Computed values

[r2SCAN+rVV10] Ag2Cl6Tc (space group Fm-3m): unit cell volume (Z = 4) = 810.7 Å³, volume per atom = 22.52 Å³
[DFT (r2SCAN)] CaGe2Rh2 (space group I4/mmm): unit cell volume = 178.7 Å³, number of formula units Z = 2, volume per atom = 17.87 Å³
[r2SCAN+rVV10] BrIMg (space group P3m1): unit cell volume = 91.17 Å³, number of atoms in the cell = 3
[DFT (r2SCAN)] AlInZr2 (space group P4/mmm): unit cell volume = 82.32 Å³, number of formula units Z = 1, volume per atom = 20.58 Å³